DFT results

With TM, we obtain for In2As [P63/mmc] a unit cell volume of 136.4 Å³, a number of atoms in the cell of 6 and a volume per atom of 22.74 Å³. With MACE-MPA-0+D3(BJ) (machine-learned potential), we obtain for CaPb2O5 [P-1, triclinic] a volume of the unit cell of 238.7 Å³ and a number of atoms in the cell of 16. With PET-OMat-S (machine-learned potential), we obtain for Ag2SeS [R-3m, rhombohedral] a cell volume (hexagonal axes) of 235.7 Å³, a number of formula units Z of 3 and a volume per atom of 19.64 Å³. Calculations on SrPbHf2O6 [Pmm2, orthorhombic] with MACE-MPA-0 (machine-learned potential) yield a cell volume V of 144.3 Å³ and a number of formula units Z of 1. Calculations on CsGeSbI6 [P-31c] with hybrid DFT (HSE06) yield a volume of the conventional unit cell (Z = 2) of 916.8 Å³. With r²SCAN+rVV10, we obtain for CaCo2Si3 [I4/mmm, tetragonal] a unit cell volume of 357.8 Å³, a number of formula units Z of 4 and a volume per atom of 14.91 Å³. With DFT (r2SCAN), we obtain for BaCdO2 [Pnma, orthorhombic] a unit cell volume of 270.7 Å³ and a number of atoms in the cell of 16. Calculations on W7ReAlSi3 [C2, monoclinic] with DFT (r2SCAN) yield a conventional cell volume (24 atoms) of 347.5 Å³. Calculations on HfTiNi2Cu2In2 [I-4] with DFT-PBEsol yield a cell volume of 490.2 Å³ and a number of formula units Z of 4. Calculations on TiW2C2 [Immm, orthorhombic] with DFT-PBEsol yield a unit cell volume of 115.5 Å³ and a number of atoms in the cell of 10. With DFT (r2SCAN), we obtain for LuCoPb [P-62m, hexagonal] a volume of the conventional unit cell (Z = 3) of 180.5 Å³. With DFT (LDA), we obtain for rock-salt NbC [Fm-3m] a volume of the unit cell (Z = 4) of 86.65 Å³.